{"compound": "Zn₂PdCl₈", "space_group": "C2/m", "method": "r²SCAN+rVV10", "hole eff. mass (b direction) [mₑ]": 1.4, "hole mass 20° off [101] [mₑ]": 3.3, "hole mass 21° off [101̄] [mₑ]": 6.9}
{"compound": "SrSc₂S₄", "space_group": "Pnma", "method": "r2SCAN", "m*h,a [mₑ]": 0.39, "c-axis hole mass mh,c [mₑ]": 1.4, "hole eff. mass (b direction) [mₑ]": 2.4}
{"compound": "Ca3MgBr6Cl2", "space_group": "C2/m", "method": "r²SCAN+rVV10", "hole eff. mass (10° from ab-plane normal) [mₑ]": 1.1, "hole eff. mass (b direction) [mₑ]": 3.5, "effective hole mass along a direction 10° from the a axis [mₑ]": 7.6}
{"compound": "AgAu₂O₄", "space_group": "I4₁/a", "method": "r2SCAN", "mh (∥ ab) [mₑ]": 1.6, "c-axis hole mass mh,c [mₑ]": 6.6}
{"compound": "Zr₂N₂S", "space_group": "P3̄m1", "method": "r2SCAN", "mh (∥ ab) [mₑ]": 0.57, "c-axis hole mass mh,c [mₑ]": 0.41}
{"compound": "LaAcN2", "space_group": "R-3m", "method": "r2SCAN", "mh (∥ ab) [mₑ]": 0.65, "c-axis hole mass mh,c [mₑ]": 0.66}
{"compound": "Ta9O21(PO4)", "space_group": "I-4", "method": "r2SCAN", "mh (∥ ab) [mₑ]": 5.4, "c-axis hole mass mh,c [mₑ]": 3.6}
{"compound": "BiTa3O9", "space_group": "P21/m", "method": "r2SCAN", "hole eff. mass (b direction) [mₑ]": 1.7, "hole mass 21° off [101̄] [mₑ]": 2.2, "hole mass 3° off [101] [mₑ]": 3.1}